DFT results

1. LiGa(NH$_{2}$)$_{4}$ [P2$_{1}$/c, monoclinic]: HSE06 computed band-gap energy 4.80 eV
2. olivine-type CaYbInS$_{4}$, at 300 K: r²SCAN+rVV10 wavenumber below which vibrational modes carry 50% of the heat current 33 1/cm, wavenumber below which vibrational modes carry 90% of the heat current 114 1/cm